Simulation summary

Within r2SCAN, Si7O4N2 [P2_1, #4] is found to have a ρ of 2.55 g/cm³, an energy relative to the most stable decomposition products of 90 meV atom⁻¹ and a cohesive energy of the solid of 5.77 eV/atom. Within r²SCAN+rVV10 with HSE06 band edges, an InN (10-10)/Ba3Nb2O8 (0001) junction is found to have an Ev(InN) - Ev(Ba3Nb2O8) of 2.63 eV and an Ec(InN) - Ec(Ba3Nb2O8) of -2.87 eV. Within r²SCAN+rVV10, RbCdIn2Cl5 [I4/mcm, #140] is found to have an E_f of -1.42 eV/atom. Within PBEsol, Co4P4SeS3 [R3, #146] (+2.4% biaxial strain in the (10-10) plane) is found to have a lowest zone-centre optic mode frequency (negative when imaginary) of 174.8 1/cm. Within r2SCAN, Ba2CaLa [P4mm, #99] is found to have a mean imaginary part of the interband dielectric function from 800 to 2500 nm of 34. Within r2SCAN, TaWRh6 [P4/mmm] is found to have a Ta 5d partial density of states at the Fermi level per eV per Ta atom of 0.19, a W 5d partial density of states at the Fermi level per eV per W atom of 0.32 and a Rh 4d partial density of states at the Fermi level per eV per Rh atom of 0.60. Within HSE06 with spin-orbit coupling, PbSiC2 [P3m1, #156] is found to have a computed bandgap energy of 1.46 eV. Within HSE06, ScAg2GaS4 [C2, #5] (C2 order) (remark: doubtful: it includes the strain energy of another functional's geometry) is found to have an energy relative to the I-4 ordering of 3.494 meV atom⁻¹. CaSnB2S6 [R-3, #148] (at 300 K) was studied in r2SCAN, where its κ_lat equals 2.5 W/(m·K), its isotope-pure lattice thermal conductivity (LTC) equals 2.5 W/(m·K), its lattice thermal conductivity of a polycrystal with 100 nm grains equals 1.7 W/(m·K), its thermal diffusivity due to phonons equals 1.5 mm²/s, its volumetric specific heat at constant volume equals 1.59 MJ/(m³ K) and its heat-capacity-weighted anharmonic linewidth (% of frequency) equals 2.5. Pt2ZnSi2 [C2/m, #12] was studied in revTPSS, where its electronic density of states near the Fermi level (within about 0.2 eV) equals 0.282 states/eV per atom. Within HSEsol, the (100) surface of Ca3HfZr2N6 [C2/m, #12] (14.1 Å film) is found to have a computed bandgap energy of 1.47 eV. Within r²SCAN+rVV10, a neutral In-site vacancy (V_In) in In8SbAs7 [F-43m, #216] (site 16e at 0.13 0.13 0.13, In-rich) is found to have an E_f of 3.10 eV. V(PO4)(OH) [C2/c] was studied in r²SCAN+U, where its distance to the convex hull equals 0.0 meV atom⁻¹ and its ρ equals 3.30 g/cm³. Within r2SCAN, ScMgPtZn [F-43m, #216] is found to have a scandium 3d occupation number per atom of 2.2, an occupied Sc 3d band center relative to the Fermi level of -2.18 eV, a platinum 5d occupation number per atom of 9.2, an occupied Pt 5d band center relative to the Fermi level of -3.51 eV, a zinc 3d occupation number per atom of 10 and an occupied Zn 3d band center relative to the Fermi level of -7.56 eV. Within r²SCAN+rVV10 with HSE06 band edges, an AgGaS2 (110)/AgAlS2 (110) junction, fit 2 is found to have an Ev(AgGaS2) - Ev(AgAlS2) of 0.347 eV and an Ec(AgGaS2) - Ec(AgAlS2) of -0.574 eV. Within r²SCAN with HSE06 band edges, S on O's site in NaNO [P21/c] (site 4e at 0.03 0.15 0.86, in equilibrium with the phases into which the crystal would decompose) (remark: further charges may be stable) is found to have a defect formation energy with EF halfway between the VBM and CBM of 6.58 eV.